DFT results

When Ti2GaN MAX phase is calculated with r2SCAN meta-GGA, the cell volume V is 103.5 Å³ and the number of atoms in the cell is 8. We ran r2SCAN meta-GGA on Sm2Fe17H3 (space group R-3m, #166) and found that its unit-cell volume (hexagonal axes, 66 atoms) is 808.5 Å³ and its volume per atom is 12.25 Å³. When Pd2IrTe3 (space group Pnma) is calculated with r2SCAN meta-GGA, the unit cell volume is 512.4 Å³ and the number of atoms in the cell is 24. When MgZnSiO4 (space group Imma, #74) is calculated with rigid-ion Morse (force field), the unit cell volume is 266.8 Å³ and the number of atoms in the cell is 28. When TiNbO4 (space group Cmmm, #65) is calculated with r2SCAN meta-GGA, the unit cell volume (12 atoms) is 133.8 Å³. We ran OFR2 on Nb2MoPt (space group P4/mmm, #123) and found that its unit-cell volume is 65.81 Å³ and its number of formula units Z is 1. We ran r2SCAN meta-GGA on LaNbPO (space group P4/nmm, #129) and found that its unit cell volume is 151.7 Å³ and its number of formula units Z is 2. We ran r2SCAN meta-GGA on CaNb3O6 (space group Immm, #71) and found that its unit-cell volume (40 atoms) is 487.6 Å³. We ran r2SCAN+rVV10 on MnSnSb2O8 (space group Cmmm) (remark: not the ground state) and found that its cell volume V is 282.5 Å³ and its number of formula units Z is 2. We ran PET-OMat-S (machine-learned potential) on LaLi6Sc (space group R-3m, #166) and found that its cell volume V (hexagonal axes) is 550.2 Å³ and its number of atoms in the cell is 24. When NbWSi3C5 (space group P3m1, #156) is calculated with DFT (PBEsol), the unit cell volume is 114.9 Å³, the number of formula units Z is 1 and the volume per atom is 11.49 Å³. We ran r2SCAN+U on MgMnF6 (space group R-3, #148) and found that its volume of the unit cell (hexagonal axes) is 281.0 Å³ and its number of formula units Z is 3.